Simulation summary

Task: estimate the r²SCAN result for PtAuGa4 (P4/mmm).
Answer: unit cell volume (Z = 1) 108.9 Å³

Q: What does PBE+U give for rhombohedral Gd5Ga6Al9 (R-3m, #166)?
A: The unit cell volume (hexagonal axes) is 1186 Å³ and the number of formula units Z is 3.

Task: estimate the GGA-PBEsol result for orthorhombic GeSSe (I2_12_12_1, #24).
Answer: unit cell volume (12 atoms) 301.7 Å³

Q: What does r2SCAN+U+rVV10 give for triclinic Cu2NiBr8 (P-1, #2)?
A: The unit cell volume (Z = 1) is 292.2 Å³.

Q: What does GGA-PBEsol give for tetragonal TiNbC2 (P4/mmm, #123)?
A: The unit cell volume is 41.99 Å³ and the number of atoms in the cell is 4.

Q: What does GAM give for cubic HfO2 (Fm-3m)?
A: The unit cell volume is 131.8 Å³, the number of formula units Z is 4 and the volume per atom is 10.98 Å³.

Task: estimate the r2SCAN+U result for MnAl2O4 spinel (Fd-3m).
Answer: unit cell volume 553.3 Å³ and number of formula units Z 8

Task: estimate the GGA-PBE result for NbN (Fm-3m).
Answer: unit cell volume (Z = 4) 86.26 Å³

Q: What does r²SCAN give for monoclinic In3Al2SbS6 (C2/m, #12)?
A: The unit cell volume (Z = 2) is 530.4 Å³.

Task: estimate the r²SCAN result for rhombohedral Ba3SiS4O (R3m, #160).
Answer: unit cell volume (hexagonal axes, Z = 3) 757.7 Å³

Q: What does r²SCAN give for orthorhombic Zn4BeSi2O8(O2) (C222_1, #20)?
A: The unit cell volume is 779.3 Å³, the number of formula units Z is 4 and the volume per atom is 11.46 Å³.

Task: estimate the r2SCAN+rVV10 result for orthorhombic BaHfTeSe2 (Pnma, #62).
Answer: unit cell volume (20 atoms) 591.6 Å³ and volume per atom 29.58 Å³

Task: estimate the WC result for trigonal Ga2AlNAs2 (P-3m1, #164).
Answer: unit cell volume 92.94 Å³ and number of atoms in the cell 6

Task: estimate the GGA-PBE result for monoclinic CuPt2FeO4 (C2/m, #12).
Answer: unit cell volume (16 atoms) 178.6 Å³

Task: estimate the r²SCAN result for monoclinic K3Gd3O5NH (Cm, #8).
Answer: unit cell volume 410.0 Å³, number of atoms in the cell 26 and volume per atom 15.77 Å³

Q: What does GGA-PBEsol give for orthorhombic Au2SbTe (Amm2, #38)?
A: The unit cell volume (8 atoms) is 187.7 Å³ and the volume per atom is 23.46 Å³.

Task: estimate the PET-OMat-S (machine-learned potential) result for orthorhombic Ta3CN2 (Amm2, #38).
Answer: unit cell volume 140.9 Å³ and number of formula units Z 2

Task: estimate the r²SCAN result for tetragonal BaZnGe3 (I4mm, #107).
Answer: unit cell volume (Z = 2) 225.6 Å³ and volume per atom 22.56 Å³

Task: estimate the GGA-PBEsol result for monoclinic Pb3Sn3Se2Te4 (C2/m, #12).
Answer: unit cell volume 733.8 Å³, number of formula units Z 2 and volume per atom 30.57 Å³

Task: estimate the HSE06+D3 result for Hf4TeSe3H4I4 (R3m).
Answer: unit cell volume (hexagonal axes) 1009 Å³ and number of formula units Z 3

Task: estimate the r²SCAN result for Y7Au2Se2 (Imm2).
Answer: unit cell volume (Z = 2) 579.7 Å³ and volume per atom 26.35 Å³

Task: estimate the r²SCAN result for orthorhombic AgCd (Pnma, #62).
Answer: unit cell volume (8 atoms) 149.9 Å³

Task: estimate the r²SCAN result for NiMnVO4 (Imma).
Answer: unit cell volume (Z = 4) 297.4 Å³

Q: What does GGA-PBEsol give for IrBi2 (C2/m)?
A: The unit cell volume is 302.3 Å³ and the number of formula units Z is 4.

Task: estimate the r²SCAN result for tetragonal FeNi4Zn3 (P4/mmm, #123).
Answer: unit cell volume 92.32 Å³ and number of formula units Z 1

Task: estimate the vdW-DF result for monoclinic TiMoWNiGe8 (Pm, #6).
Answer: unit cell volume (Z = 1) 210.2 Å³

Q: What does PET-OMAD-S (machine-learned potential) give for tetragonal BaAgIn6 (P4/mmm, #123)?
A: The unit cell volume (Z = 1) is 216.0 Å³.

Task: estimate the DFT-LDA result for monoclinic C2CuN2Se2 (C2/m, #12).
Answer: unit cell volume 231.0 Å³, number of formula units Z 2 and volume per atom 16.50 Å³

Q: What does r²SCAN give for rhombohedral YZnAsO (R-3m, #166)?
A: The unit cell volume (hexagonal axes, 24 atoms) is 417.4 Å³ and the volume per atom is 17.39 Å³.

Task: estimate the GGA-PBEsol result for tetragonal GeSi2 (I4_1/amd, #141).
Answer: unit cell volume (Z = 4) 250.0 Å³

Task: estimate the r2SCAN+U+rVV10 result for normal spinel CoGa2O4.
Answer: unit cell volume 578.5 Å³ and number of atoms in the cell 56

Task: estimate the r2SCAN+rVV10 result for rhombohedral BaHTe (R3m, #160).
Answer: unit cell volume (hexagonal axes) 526.7 Å³ and number of atoms in the cell 18